First-principles data

MgZnO2 (space group P3m1) by DFT-r2SCAN -> Ps 79.6 μC cm⁻², switching energy barrier ΔE (upper limit) 24.8 meV per atom, polar double-well depth (upper bound) 5.3 meV per atom, intrinsic coercive field Ec (upper bound) 16.6 MV/cm, E_nonpolar − E_polar 5.3 meV per atom
ScAs3O9 (space group Cc) by DFT-r2SCAN -> Ps 1.7 μC cm⁻², switching energy barrier ΔE (upper limit) 20.0 meV per atom, polar double-well depth (upper bound) 20.0 meV per atom, intrinsic coercive field Ec (upper bound) 194 MV/cm, E_nonpolar − E_polar 20.0 meV per atom
FeMo2S4 (space group C2/c) by DFT-r2SCAN -> Ps 0.0 μC cm⁻²
VCuAg2Te4 (space group P-42m) by r2SCAN+rVV10 -> Ps 0.0 μC cm⁻²
Ge3TeSe2 (space group P3m1) by r2SCAN+rVV10 -> Ps 73.4 μC cm⁻², switching energy barrier ΔE (upper limit) 21.4 meV per atom, polar double-well depth (upper bound) 21.4 meV per atom, intrinsic coercive field Ec (upper bound) 3.2 MV/cm, E_nonpolar − E_polar 21.4 meV per atom
Ga2Mg3Se6 (space group R3) by r2SCAN+rVV10 -> Ps 53.0 μC cm⁻², switching energy barrier ΔE (upper limit) 84.4 meV per atom, polar double-well depth (upper bound) 74.9 meV per atom, intrinsic coercive field Ec (upper bound) 33.7 MV/cm, E_nonpolar − E_polar 74.9 meV per atom
ScNi2SbO6 (space group R3) by r2SCAN+U -> Ps 81.3 μC cm⁻², switching energy barrier ΔE (upper limit) 199 meV per atom, polar double-well depth (upper bound) 58.2 meV per atom, intrinsic coercive field Ec (upper bound) 114 MV/cm, E_nonpolar − E_polar 58.2 meV per atom
CrAgSe2 (space group R3m) by DFT-r2SCAN -> Ps 0.7 μC cm⁻², switching energy barrier ΔE (upper limit) 29.2 meV per atom, polar double-well depth (upper bound) -29.2 meV per atom, E_nonpolar − E_polar -29.2 meV per atom
Ca2AgRuO6 (space group R3) by DFT-r2SCAN -> Ps 60.9 μC cm⁻², switching energy barrier ΔE (upper limit) 20.3 meV per atom, polar double-well depth (upper bound) 20.3 meV per atom, intrinsic coercive field Ec (upper bound) 10.7 MV/cm, E_nonpolar − E_polar 20.3 meV per atom
Ba3CrO6 (space group Cmc21) by DFT-r2SCAN -> Ps 7.6 μC cm⁻², switching energy barrier ΔE (upper limit) 5.8 meV per atom, polar double-well depth (upper bound) -0.2 meV per atom, intrinsic coercive field Ec (upper bound) 22.4 MV/cm, E_nonpolar − E_polar -0.2 meV per atom